Simulation summary

Formula & Space group & Method & Result \\
\hline
CaRu₂As₂ & I4/mmm, #139 & r²SCAN+rVV10 & B0 111 GPa \\
Sr₂Hg & Pnma, #62 & DFT (r2SCAN) & theoretical electronic band gap 0.00 eV \\
AlSnF₅ & Imma, #74 & r²SCAN+rVV10 & V/N 15.8 Å³/atom \\
LaNiBN & P4/nmm & DFT-PBE & net magnetization 0.00 μ_B/atom \\
YTiSi₃ & P6₃/mmc, #194 & DFT (r2SCAN) & crystal density 4.06 g cm⁻³; signed distance to the hull of all other phases (positive above) 73 meV per atom; E_coh per atom 5.20 eV/atom; electronic density of states at the Fermi level N(EF) 0.25 per eV per atom \\
MnSbO₄ & I4₁md, #109 & DFT-PBE & crystal density 5.81 g cm⁻³; signed distance to the hull of all other phases (positive above) 31 meV per atom; E_coh per atom 4.64 eV/atom; electronic density of states at the Fermi level N(EF) 0.10 per eV per atom \\
Lu₇P₃S₆ & P-31m, #162 & hybrid DFT (HSE06) & theoretical electronic band gap 1.03 eV \\
HfTe₅ & Cmcm, #63 & r²SCAN+rVV10 & shear modulus G 13 GPa; E 33 GPa \\